Calculated properties

brucite magnesium hydroxide in P-3m1, no. 164 (scheme: MBD-FI, parts: layers) was studied in HSE06+MBD-FI (on r2SCAN+rVV10's structures), where its exfoliation energy at the HSE06+MBD-FI level equals 32.9 meV Å⁻².